NbSe2 [I41/a] was studied in r2SCAN meta-GGA, where its unit-cell volume (96 atoms) equals 2280 Å³ and its volume per atom equals 23.75 Å³. Within DFT (PBEsol), La3LuBiSb3 (lanthanum lutetium bismuth antimonide) [Amm2, no. 38] is found to have a unit-cell volume (Z = 2) of 517.2 Å³ and a volume per atom of 32.33 Å³. Within LAK, chalcopyrite AgAlSe2 [I-42d] is found to have a unit-cell volume (Z = 4) of 412.8 Å³. Within SCAN+rVV10, MgSiO3 post-perovskite is found to have a unit-cell volume (Z = 4) of 160.7 Å³. Within HSE06 hybrid DFT, Be2SnPbAs4 (beryllium tin lead arsenide) [I-4, no. 82] is found to have a unit-cell volume of 360.7 Å³ and a number of atoms in the cell of 16. Within HSE06 hybrid DFT, intermetallic MoCo5 [P-62m, no. 189] (remark: doubtful) is found to have a unit-cell volume of 74.90 Å³ and a number of formula units Z of 1. Within HISS+SOC, intermetallic HfTiAg [P4/nmm, no. 129] is found to have a unit-cell volume of 112.9 Å³ and a number of atoms in the cell of 6. In4Ga2Bi [Cmmm] was studied in r2SCAN meta-GGA, where its unit-cell volume (Z = 2) equals 357.4 Å³.